Computed values

rhombohedral GaAs₃ [R3m] / r2SCAN+rVV10 / magnetic moment: 0.00 μB per formula unit
(SF2)(CSOF4) [P1] / r2SCAN+D4 / magnetic moment per formula unit: 0.00 μB
orthorhombic potassium zirconate (K₂ZrO₃) [Pnma] / HSE06 hybrid DFT / magnetic moment per formula unit: 0.00 μB
monoclinic CoNi₂Cu₃Al₆ [Pm] / r2SCAN+rVV10 (remark: another spin order may be lower) / total magnetic moment: 0.67 μB/formula unit
tetragonal UIr₂Si₂ [P4/nmm] / DFT (PBEsol) (remark: not the ground state) / magnetic moment: 1.07 μB/formula unit
YPtSi [Pnma] / r2SCAN+rVV10 / magnetic moment: 0.00 μB/formula unit
monoclinic Sc₂TiN₃ [C2/m] / r2SCAN meta-GGA / magnetic moment: 0.00 μB per formula unit
tetragonal Cu₂As [P4/nmm] / r2SCAN meta-GGA / magnetic moment: 0.00 μB/formula unit
monoclinic Tl₂PbZrS₄ [C2/c] / r2SCAN meta-GGA / total magnetic moment: 0.00 μB per formula unit
orthorhombic thallium pentasulfide (Tl₂S₅) [P2₁2₁2₁] / r2SCAN+rVV10 / magnetic moment per formula unit: 0.00 μB
alpha-MnS [Fm-3m] / LAK (remark: in its own antiferromagnetic order) / total spin moment: 0.00 μB per formula unit
monoclinic Fe₂SSe [P2₁/m] / DFT (PBE) / net moment: 0.01 μB/formula unit
rhombohedral Ba₆PdAg [R3̄] / r2SCAN meta-GGA / magnetic moment per formula unit: 0.33 μB
AgRhF7 [Pnma] / r2SCAN meta-GGA / magnetic moment: 0.00 μB/formula unit
cubic Cs₂TlAsBr₆ [Fm3̄m] / r2SCAN meta-GGA / magnetic moment: 0.00 μB/formula unit
monoclinic PAt₃O₄ [P2/c] / r2SCAN+rVV10 / total magnetic moment per formula unit: 0.00 μB